First-principles data

band alignment (HSE06, as a correction to r2SCAN+rVV10) gives the (001) face of tellurite (TeO2) a limiting barrier from rutile TiO2 by HSE06 of -1.98 eV, a barrier for holes from rutile TiO2 by HSE06 of -1.98 eV and a barrier for electrons from rutile TiO2 by HSE06 at the most stable face of 1.93 eV.